Compound, Symmetry, Case, Functional, Result
La2Cd2Ge, "Cmcm, no. 63", [100] axis strained uniaxially by +0.75%, DFT-r2SCAN, lattice constant a 4.333 Å; lattice constant b 28.51 Å; lattice constant c 4.617 Å; density 6.701 g/cm³; mean distance to the nearest neighbour 2.960 Å; shortest distance from Cd to its first shell of neighbours 2.733 Å
V12MnAl3, "Pmmm, no. 47", -, DFT-r2SCAN, states at the Fermi level 0.82 per eV per atom
wolframite-type gallium tantalate, -, tantalum-on-gallium antisite, DFT-HSE06, emission width at 300 K (hole capture at charge +1) 0.65 eV
Ti2Si, "I4/mcm, no. 140", (101) face, DFT-PBEsol, work function 3.67 eV